DFT results

GGA-PBEsol run on K3LuBrCl5 (P1) finished: softest optical mode frequency at q = 0 (negative if unstable) = 37.26 cm^-1, mean clamped-ion dielectric constant = 2.595, isotropically averaged refractive index n(λ → ∞) = 1.611
SOGGA run on SrNb2O6 (strontium metaniobate) (C2/m) finished: softest optical mode frequency at q = 0 (negative if unstable) = 107.2 cm^-1
PET-OMat-S (machine-learned potential) run on IrNiSi (P4/nmm) finished: softest optical mode frequency at q = 0 (negative if unstable) = 95.11 cm^-1
HSE run on ZrNbRe2 (P4/mmm), under +1.12% shear between [100] and [001] finished: softest optical mode frequency at q = 0 (negative if unstable) = 127.7 cm^-1
MACE-MPA-0 (machine-learned potential) run on LaCu3Si (P4mm) finished: softest optical mode frequency at q = 0 (negative if unstable) = 58.45 cm^-1
GGA-PBEsol run on Heusler TiRu2Ga (Fm-3m) finished: softest optical mode frequency at q = 0 (negative if unstable) = 185.9 cm^-1
LDA run on SnSTe (P63mc), uniaxial strain ∥ [1-100]: +2% (remark: doubtful: it relaxed to a cell whose proportions differ from the given one's by over 8%) finished: softest optical mode frequency at q = 0 (negative if unstable) = 32.35 cm^-1
r²SCAN run on La4S2TeSeH4 (C2/m) finished: softest optical mode frequency at q = 0 (negative if unstable) = 81.99 cm^-1, mean clamped-ion dielectric constant = 7.321, isotropically averaged refractive index n(λ → ∞) = 2.706